Calculated properties

With r²SCAN, we obtain for the Sc-Ni compound Sc5Ni2 (C2/c, monoclinic) a CIE L* of 77, a CIELAB a* of 1, a CIE 1976 b* coordinate of 3 and a CIELAB chroma C* of 3.
With r²SCAN, we obtain for Ir (P42/mnm, tetragonal) a CIE L* of 89, a CIELAB a* of 0.00, a CIE 1976 b* coordinate of 3 and a CIELAB chroma C* of 3.